cubic niobium monoxide (NbO) in Pm-3m, H-on-O substitution (H_{O}), 1 out of 12; GGA-PBEsol; density of states within about 0.4 eV of the Fermi energy: 0.388 states/eV per atom
trigonal ordered Ba0.5Sr0.5PdZn in P-3m1, Au-on-Zn substitution (Au_{Zn}), 1 out of 8; GGA-PBEsol (remark: doubtful); density of states within about 0.4 eV of the Fermi energy: 0.397 states/eV per atom